We ran WC on Zr4NiRu (I422) (remark: doubtful: it includes the strain energy of another functional's geometry) and found that its formation energy is -0.3 eV/atom.
We ran hybrid DFT (HSE06) on electrons in Hf7TiO16 (P-1) (remark: The electrons are so heavy that they may hop rather than move in bands, which the calculation assumes) and found that its Seebeck coefficient at 900 K (doping 1e+18 per cm³) is -813 μV/K, its Seebeck coefficient at 900 K (doping 1e+19 per cm³) is -615 μV/K, its Seebeck coefficient at 900 K (doping 1e+20 per cm³) is -416 μV/K and its Seebeck coefficient at 900 K (doping 1e+21 per cm³) is -215 μV/K.
We ran DFT (r2SCAN) on TiNi5Sb (P4/mmm) and found that its states at Fermi level with spin-orbit coupling is 0.64 per eV per atom.
When B2 CoAl (Pm-3m) is calculated with revPBE+D3, the net magnetic moment is 0.0 μB/atom.
When Heusler Fe2TiSi is calculated with r²SCAN+rVV10, the bulk modulus is 256 GPa.
We ran DFT (r2SCAN) on Y2CrAuC (P4/mmm) and found that its computed band gap is 0.0 eV.
When SrLa4N5 (Immm) is calculated with DFT (r2SCAN), the resistivity times mean free path along worst axis is 62.0 ×10⁻¹⁶ Ω m² and the spin polarisation of current is -92 %.
When TaIrRhZn (I-4m2) is calculated with DFT (r2SCAN), the phonon-limited resistivity at 300 K is 12 μΩ cm.
We ran DFT (r2SCAN) on Na2Mn2OSe2 (I4/mmm) and found that its field gradient Vzz (Se) is 3.80 ×10²¹ V/m² and its field gradient's asymmetry (Se) is 0.00.
When Co2Pt (Cmcm) (parallel spins) is calculated with DFT (LDA), the net magnetic moment is 1.2 μB/atom.
We ran DFT (r2SCAN) on Nb2PtBe2 (P4/mbm) and found that its colour CIELAB (L*) is 79, its colour CIELAB (a*) is 0.00, its colour CIELAB (b*) is -2 and its colour CIELAB (C*) is 2.
When BaLu2O4 (Fd-3m) (for T = 600 K) is calculated with DFT (r2SCAN), the median free path (heat carriers) is 39 nm, the median speed (heat carriers) is 2.3 km/s and the median lifetime (heat carriers) is 13 ps.
When La2CuIrO6 (C2/m) is calculated with DFT (r2SCAN), the mean electron effective mass is 3.00 m_e.
When VSn4S8Se2 (P3m1) is calculated with r²SCAN+rVV10, the computed band gap is 0.0 eV.
When CsPrZnTe3 (Cmcm) is calculated with r²SCAN+rVV10, the vibrational free energy (50 K) is 15 meV/atom, the vibrational free energy (100 K) is 7 meV/atom, the vibrational free energy (200 K) is -26 meV/atom, the vibrational free energy (298 K) is -71 meV/atom, the vibrational free energy (600 K) is -252 meV/atom and the vibrational free energy (1000 K) is -553 meV/atom.
We ran r²SCAN+rVV10 with HSE06 band edges on rhombohedral gallium oxide (0001) deposited on hexagonal cadmium sulfide (0001)A and found that its valence offset (film less substrate) is -1.08 eV and its conduction offset (film less substrate) is 1.37 eV.
We ran DFT (r2SCAN) on Pt5Cu5B2 (F-43m) and found that its elastic constant (C11) is 286 GPa, its elastic constant (C12) is 189 GPa and its elastic constant (C44) is 52.3 GPa.
We ran r²SCAN+rVV10 on Rb2CeU2S6 (C2/m) and found that its magnetisation is 0.20 T and its spin polarisation at Fermi level is 100 %.
We ran r²SCAN+rVV10 on a hafnium carbide (100)/platinum silicide (101) junction and found that its work of separation is 2.53 J/m², its shortest distance across is 1.90 Å and its contact potential is -1.00 eV.
When P-3m1 Ag2F(01-11) on P21/m V2O5(001) is calculated with r²SCAN+rVV10, the shortest distance across is 2.19 Å and the interface dipole is -2.56 eV.
When alpha-LiFeO2-type LiInO2 is calculated with DFT (PBEsol), the density is 5.86 g/cm³ and the energy above competing phases is -38 meV/atom.
We ran DFT (r2SCAN) on Ba2Ge3 (Imm2) and found that its field gradient Vzz (Ba) is -4.56 ×10²¹ V/m², its field gradient's asymmetry (Ba) is 0.57, its quadrupole coupling size (Ba) is 26.0 MHz and its highest NQR line (Ba) is 13.7 MHz.
We ran DFT (r2SCAN) on Pd4AgS (C2/c) and found that its reflectance (450 nm) is 51 %, its reflectance (550 nm) is 52 %, its reflectance (633 nm) is 53 % and its reflectance (650 nm) is 53 %.
When V4Al5 (C2/m) is calculated with DFT (r2SCAN), the elastic constant (C44) is 131 GPa, the elastic constant (C55) is 91.2 GPa, the elastic constant (C66) is 119 GPa, the elastic constant (C15) is -24.4 GPa, the elastic constant (C25) is 15.9 GPa and the elastic constant (C35) is 25.3 GPa.